| formula | space group | method | result |
|---|---|---|---|
| CsCdPuSe3 | Cmcm | r2SCAN+rVV10 | unit cell volume (Z = 4) 769.2 Å³ |
| CaCN2 | #166 | DFT-r2SCAN | unit cell volume (hexagonal axes, 12 atoms) 174.8 Å³; volume per atom 14.57 Å³ |
| Mg4ZnIn5 | P4/mmm | DFT-PBEsol | unit cell volume 218.7 Å³; number of formula units Z 1; volume per atom 21.87 Å³ |
| Na2CuO2 | Immm | DFT-r2SCAN | unit cell volume 129.2 Å³; number of atoms in the cell 10 |